Crystal	Symmetry	Functional	Result
BrLa$_2$S$_5$Sb	Pnma	HSE06, on r2SCAN's cells	HSE06 bandgap pressure coefficient dE_g/dP 34.1 meV per GPa; dE_g/d(ln V) (HSE06) -1.76 eV
CaSe$_2$Sn	R$\bar{3}$m	DD-r2SCANH with spin-orbit coupling	E$_g$^dir − E$_g$ (DD-r2SCANH) 0.00 eV